First-principles data

When LaCo₃Ge₂ (space group P6₃/mmc) is calculated with r²SCAN, the Ge NQCC (absolute value) is 11.0 MHz and the highest Ge NQR frequency is 1.83 MHz. When La₂Ni₄CuSn₃ (space group P4̄m2) is calculated with r²SCAN, the Cu NQCC (absolute value) is 18.0 MHz and the highest Cu NQR frequency is 8.99 MHz. We ran r²SCAN on TiMnAs (space group P6̄2m) and found that its Mn NQCC (absolute value) is 5.57 MHz and its highest Mn NQR frequency is 1.67 MHz. We ran r²SCAN+rVV10 on C₁₈H₁₄BrNO₂S (space group P1̄) and found that its S NQCC (absolute value) is 32.9 MHz, its highest S NQR frequency is 17.0 MHz, its electric field gradient (EFG) Vzz at bromine nuclei is 73.3 ×10²¹ V/m², its asymmetry parameter η of the Br EFG tensor is 0.16, its Br NQCC (absolute value) is 547 MHz and its highest Br NQR frequency is 275 MHz. We ran r²SCAN on Zr₃Co₆Ga₂ (space group Im3̄m) and found that its Co NQCC (absolute value) is 14.7 MHz, its highest Co NQR frequency is 3.14 MHz, its electric field gradient (EFG) Vzz at gallium nuclei is 6.58 ×10²¹ V/m², its asymmetry parameter η of the Ga EFG tensor is 0.00, its Ga NQCC (absolute value) is 27.2 MHz and its highest Ga NQR frequency is 13.6 MHz. We ran r²SCAN on LiBiPt₂O₄ (space group P4/nmm) and found that its Bi NQCC (absolute value) is 398 MHz, its highest Bi NQR frequency is 66.3 MHz, its electric field gradient (EFG) Vzz at oxygen nuclei is -8.59 ×10²¹ V/m², its asymmetry parameter η of the O EFG tensor is 0.71, its O NQCC (absolute value) is 5.32 MHz and its highest O NQR frequency is 1.48 MHz. We ran r²SCAN on NiPdCu₂ (space group P4/mmm) and found that its Pd NQCC (absolute value) is 8.02 MHz, its highest Pd NQR frequency is 2.41 MHz, its electric field gradient (EFG) Vzz at copper nuclei is -0.44 ×10²¹ V/m², its asymmetry parameter η of the Cu EFG tensor is 0.00, its Cu NQCC (absolute value) is 2.33 MHz and its highest Cu NQR frequency is 1.16 MHz. We ran r²SCAN on Ca₂PdIn₈ (space group P4/mmm) and found that its Pd NQCC (absolute value) is 12.2 MHz and its highest Pd NQR frequency is 3.67 MHz. When Ti₂FeNiRh₂Al₂ (space group P4̄m2) is calculated with r²SCAN, the Al NQCC (absolute value) is 1.07 MHz and the highest Al NQR frequency is 0.291 MHz. We ran r²SCAN on Pd₁₂Cu₆Ge (space group R3̄) and found that its Ge NQCC (absolute value) is 4.01 MHz and its highest Ge NQR frequency is 0.668 MHz. We ran r²SCAN on Ag6ZnAl (space group P-6m2) and found that its Al NQCC (absolute value) is 0.348 MHz and its highest Al NQR frequency is 0.104 MHz. We ran r²SCAN+rVV10 on Nb(AsF6)F4 (space group P-1) and found that its As NQCC (absolute value) is 49.2 MHz and its highest As NQR frequency is 26.4 MHz. When Nb₂RuB₂ (space group P4/mbm) is calculated with r²SCAN, the Ru NQCC (absolute value) is 15.8 MHz, the highest Ru NQR frequency is 4.74 MHz, the electric field gradient (EFG) Vzz at boron nuclei is -0.18 ×10²¹ V/m², the asymmetry parameter η of the B EFG tensor is 0.49, the B NQCC (absolute value) is 0.175 MHz and the highest B NQR frequency is 0.091 MHz. We ran r²SCAN on CaBeAsH (space group R3̄m) and found that its As NQCC (absolute value) is 50.1 MHz, its highest As NQR frequency is 25.1 MHz, its electric field gradient (EFG) Vzz at hydrogen nuclei is 0.54 ×10²¹ V/m², its asymmetry parameter η of the H EFG tensor is 0.00, its H NQCC (absolute value) is 0.038 MHz and its highest H NQR frequency is 0.028 MHz. When TiPdAl5 (space group P4/mmm) is calculated with r²SCAN, the Pd NQCC (absolute value) is 37.6 MHz and the highest Pd NQR frequency is 11.3 MHz. When GdCuTeS (space group P2₁/c) is calculated with r²SCAN, the Cu NQCC (absolute value) is 9.54 MHz, the highest Cu NQR frequency is 4.86 MHz, the electric field gradient (EFG) Vzz at tellurium nuclei is 20.6 ×10²¹ V/m², the asymmetry parameter η of the Te EFG tensor is 0.59, the electric field gradient (EFG) Vzz at sulfur nuclei is 2.97 ×10²¹ V/m² and the asymmetry parameter η of the S EFG tensor is 0.60. We ran r²SCAN on Pb₄VO₅(BO₃) (space group P2₁/c) and found that its B NQCC (absolute value) is 2.62 MHz and its highest B NQR frequency is 1.31 MHz. When Sr2NiRh3As4 (space group P-4m2) is calculated with r²SCAN, the Ni NQCC (absolute value) is 0.991 MHz and the highest Ni NQR frequency is 0.495 MHz. We ran r²SCAN on CsSb(SO₄)F₂ (space group Pna2₁) and found that its Sb NQCC (absolute value) is 501 MHz, its highest Sb NQR frequency is 149 MHz, its electric field gradient (EFG) Vzz at sulfur nuclei is -3.40 ×10²¹ V/m², its asymmetry parameter η of the S EFG tensor is 0.66, its S NQCC (absolute value) is 5.71 MHz and its highest S NQR frequency is 3.05 MHz. When KAlSnS₄ (space group I4̄) is calculated with r²SCAN+rVV10, the Al NQCC (absolute value) is 11.3 MHz, the highest Al NQR frequency is 3.38 MHz, the electric field gradient (EFG) Vzz at tin nuclei is 1.25 ×10²¹ V/m², the asymmetry parameter η of the Sn EFG tensor is 0.00, the electric field gradient (EFG) Vzz at sulfur nuclei is 12.8 ×10²¹ V/m² and the asymmetry parameter η of the S EFG tensor is 0.65. We ran r²SCAN on NiRuSi (space group Pnma) and found that its Ru NQCC (absolute value) is 40.6 MHz, its highest Ru NQR frequency is 11.2 MHz, its electric field gradient (EFG) Vzz at silicon nuclei is -0.96 ×10²¹ V/m² and its asymmetry parameter η of the Si EFG tensor is 0.93. When C₇H₇BrN₂O (space group P2₁) is calculated with r²SCAN+rVV10, the Br NQCC (absolute value) is 545 MHz and the highest Br NQR frequency is 273 MHz. We ran r²SCAN on ScMnZn₁₇ (space group R3m) and found that its Mn NQCC (absolute value) is 20.4 MHz and its highest Mn NQR frequency is 6.11 MHz. We ran r²SCAN+U+rVV10 on CoCl₂·2H₂O (space group C2/m) and found that its O NQCC (absolute value) is 9.84 MHz, its highest O NQR frequency is 2.80 MHz, its electric field gradient (EFG) Vzz at hydrogen nuclei is 3.74 ×10²¹ V/m², its asymmetry parameter η of the H EFG tensor is 0.14, its H NQCC (absolute value) is 0.258 MHz and its highest H NQR frequency is 0.203 MHz.